Calculated properties

Task: estimate the vdW-DF-C09 result for Li2Mg (I4/mmm).
Answer: volume of the conventional unit cell 121.0 Å³, number of formula units Z 2 and volume per atom 20.17 Å³

Task: estimate the DFT (r2SCAN) result for Y3Ga3Si (Imm2).
Answer: cell volume (14 atoms) 308.8 Å³